Simulation summary

Task: estimate the r2SCAN result for Cl5LiNa2Zn (Cmc2_1).
Answer: conduction-band effective mass along a 0.33 m₀, effective mass of electrons along the crystallographic c axis 0.47 m₀ and b-axis electron effective mass 0.83 m₀

Task: estimate the r²SCAN+U+rVV10 result for Cl6NiSbTl (P312).
Answer: effective mass of electrons in the (001) plane 13 m₀

Task: estimate the r2SCAN result for O9Pa2PuRb3 (P-3m1).
Answer: effective mass of electrons in the (001) plane 18 m₀

Q: What does r²SCAN+U give for AcCdCr2O8 (I-4m2)?
A: The effective mass of electrons in the (001) plane is 2.2 m₀ and the effective mass of electrons along the crystallographic c axis is 2.5 m₀.

Q: What does r²SCAN+U+rVV10 give for InTi2I6 (C2)?
A: The conduction-band effective mass normal to the (001) plane is 4.3 m₀, the conduction-band effective mass along a is 6.8 m₀ and the b-axis electron effective mass is 12 m₀.

Q: What does r²SCAN+rVV10 give for Ba2AtBr3 (P-4m2)?
A: The effective mass of electrons in the (001) plane is 0.41 m₀ and the effective mass of electrons along the crystallographic c axis is 0.44 m₀.

Q: What does r2SCAN give for Fr2O3Th (C2/m)?
A: The conduction-band effective mass along a is 0.30 m₀, the b-axis electron effective mass is 0.34 m₀ and the conduction-band effective mass normal to the (001) plane is 0.51 m₀.

Q: What does r²SCAN+rVV10 give for C8H12BrNO3 (P1)?
A: The electron effective mass along a direction 2° from [110] is 1.9 m₀ and the electron effective mass along a direction 15° from [1−10] is 24 m₀.

Task: estimate the r2SCAN result for CaCrO8Pa2 (Cmmm).
Answer: conduction-band effective mass along a 2.0 m₀

Q: What does r²SCAN+rVV10 give for Cs2PaS6Y2 (C2/m)?
A: The electron effective mass along a direction 20° from [101] is 1.1 m₀, the b-axis electron effective mass is 1.3 m₀ and the electron effective mass along a direction 8° from [10−1] is 1.4 m₀.

Q: What does r²SCAN+rVV10 give for C6H8Cu2I2N2 (P-1)?
A: The electron effective mass along a direction 22° from [101] is 12 m₀, the electron effective mass along a direction 6° from [10−1] is 16 m₀ and the me* at 11° from the (010) plane normal is 26 m₀.

Q: What does r²SCAN+rVV10 give for C8H12N2O4S2Zn (P2_1)?
A: The electron effective mass me* at 6° from the (001) normal is 5.4 m₀, the b-axis electron effective mass is 9.5 m₀ and the electron mass 6° off the a-axis is 10 m₀.

Task: estimate the r2SCAN result for Al2O7SiSr2 (P2_1).
Answer: electron effective mass in a direction tilted 4 degrees from the c axis 0.43 m₀, b-axis electron effective mass 0.44 m₀ and CB effective mass me* at 4° from the a* direction 0.48 m₀

Q: What does r²SCAN+rVV10 give for Ca3TeS2 (P-3m1)?
A: The effective mass of electrons in the (001) plane is 0.40 m₀ and the effective mass of electrons along the crystallographic c axis is 0.43 m₀.

Q: What does r²SCAN+rVV10 give for S4Sn2U (Pbam)?
A: The effective mass of electrons along the crystallographic c axis is 2.9 m₀, the b-axis electron effective mass is 5.7 m₀ and the conduction-band effective mass along a is 5.9 m₀.

Q: What does r²SCAN+rVV10 give for LiPaTe4Tl2 (P2/m)?
A: The electron effective mass along a direction 3° from [101] is 3.7 m₀, the b-axis electron effective mass is 5.1 m₀ and the electron effective mass along a direction 11° from [10−1] is 24 m₀.

Q: What does r2SCAN give for IrO6SnSr2 (P2_1/c)?
A: The electron effective mass in a direction tilted 9 degrees from the c axis is 4.2 m₀, the b-axis electron effective mass is 16 m₀ and the CB effective mass me* at 9° from the a* direction is 20 m₀.

Q: What does r²SCAN+rVV10 give for C5H10CuO6 (P2_1)?
A: The conduction-band effective mass along a is 2.4 m₀.

Task: estimate the r2SCAN result for AgF6IrTl (C2).
Answer: effective mass of electrons in the [101] direction 13 m₀

Q: What does r²SCAN+rVV10 give for PuS4Sr2 (Pbam)?
A: The b-axis electron effective mass is 2.5 m₀, the effective mass of electrons along the crystallographic c axis is 3.3 m₀ and the conduction-band effective mass along a is 6.8 m₀.

Task: estimate the r²SCAN+rVV10 result for Sb2SeTe2 (R3m).
Answer: effective mass of electrons in the (001) plane 0.13 m₀ and effective mass of electrons along the crystallographic c axis 0.28 m₀

Task: estimate the r²SCAN+rVV10 result for Pd2Se3 (Cmcm).
Answer: effective mass of electrons along the crystallographic c axis 0.38 m₀, conduction-band effective mass along a 0.54 m₀ and b-axis electron effective mass 1.1 m₀

Q: What does r2SCAN give for Li3NpSe4 (P2/c)?
A: The effective mass of electrons along the crystallographic c axis is 1.4 m₀, the b-axis electron effective mass is 3.7 m₀ and the effective electron mass along a* is 28 m₀.

Q: What does r²SCAN+U give for Li3O10V5 (P-1)?
A: The electron effective mass along a direction 13° from [1−11] is 3.5 m₀, the electron effective mass along a direction 21° from [1−1−1] is 4.4 m₀ and the electron effective mass along a direction 18° from [11−1] is 36 m₀.